## AlFeCo2 in No. 225
TM results
net moment: 1.25 μB per atom
measured: saturation moment per atom 1.38 μB (at 4.2 or 5 K)

## PaCe3K3Se8 in No. 166
r²SCAN+rVV10 results
net moment: 0.27 μB per atom

## Cu2Zr2Mg in No. 127
r2SCAN results
net moment: 0.00 μB per atom

## Eu2ZnGa in Fm-3m
r2SCAN results
net moment: 0.00 μB per atom

## Al4La in No. 139
r2SCAN results
net moment: 0.00 μB per atom

## BaSrMo2O6 in Fm-3m
r2SCAN results
net moment: 0.00 μB per atom

## MoReC in P63mc
r2SCAN results
net moment: 0.00 μB per atom

## CrSCl in No. 156, 2D sheet, 1-layer-thick film
HISS results
net moment: 1.00 μB per atom

## beta-LiAl in Fd-3m
r2SCAN results
net moment: 0.00 μB per atom

## ZnHfN2 in P3m1
HSE06 results
net moment: 0.00 μB per atom

## MnTl4Cl6 in No. 128
r²SCAN+U+rVV10 results
net moment: 0.00 μB per atom

## Ni4Al6O18B in No. 6
r2SCAN results
net moment: 0.00 μB per atom

## Be2Ni3CoMnSi in No. 129
r2SCAN results
net moment: 0.00 μB per atom

## NpCu2I6 in No. 12
r²SCAN+rVV10 results
net moment: 0.34 μB per atom

## LaCo2SbAs in Fmm2
HSE12s results
remark: doubtful: it relaxed to a cell whose proportions differ from the given one's by over 8%
net moment: 0.80 μB per atom

## Hf4MnFe3 in P4/mmm, at 4 GPa
revTPSS results
net moment: 0.03 μB per atom